DFT (r2SCAN) predicts that Y2Sc3In2N7 in R3m (-3% biaxial strain in the (0001) plane) has a minimum optical phonon frequency ω_min at the Γ point (imaginary modes negative) of 67.09 cm^-1.
MACE-MPA-0 (machine-learned potential) gives Y2HfC3 in I4/mmm a minimum optical phonon frequency ω_min at the Γ point (imaginary modes negative) of -82.05 cm^-1.
MACE-MPA-0 (machine-learned potential) gives Ru6CoAl in Pm-3 a minimum optical phonon frequency ω_min at the Γ point (imaginary modes negative) of -87.84 cm^-1.
rigid-ion Morse (force field) predicts that rutile tin(IV) oxide (+1.5% biaxial strain in the (100) plane) has a minimum optical phonon frequency ω_min at the Γ point (imaginary modes negative) of 170.0 cm^-1.
PET-MAD-S 1.6 (machine-learned potential) predicts that HfWGa in Imma has a minimum optical phonon frequency ω_min at the Γ point (imaginary modes negative) of 101.8 cm^-1.
r2SCAN+D3(BJ) predicts that scheelite-type scandium orthovanadate (+1.5% biaxial strain in the (001) plane) has a minimum optical phonon frequency ω_min at the Γ point (imaginary modes negative) of 187.4 cm^-1, an orientationally averaged electronic relative permittivity ε_r,∞ of 5.552, a direction-averaged n(0) of 2.356 and a linear birefringence (e-ray index minus o-ray index) of -0.157.
SevenNet-l3i5+D3(BJ) (machine-learned potential) gives cinnabar (HgS) in P3221 a minimum optical phonon frequency ω_min at the Γ point (imaginary modes negative) of 34.87 cm^-1.
DFT-PBEsol predicts that CuAg3Si2Se6 in P1 (at 1 GPa) has a minimum optical phonon frequency ω_min at the Γ point (imaginary modes negative) of 26.44 cm^-1.